Compound; Symmetry; Theory; Density of states within about 0.2 eV of the Fermi level [states/eV per atom]; Mean Fermi velocity [10⁵ m/s]; Shear modulus (Hill average) [GPa]; Young's modulus (Hill average) [GPa]; Elastic constant C11 [GPa]; Elastic constant C12 [GPa]
hexagonal Al2 Ta1; P6/mmm; GGA-PBEsol; 0.638; 4.065; 53.16; 142.3; 186.4; 143.1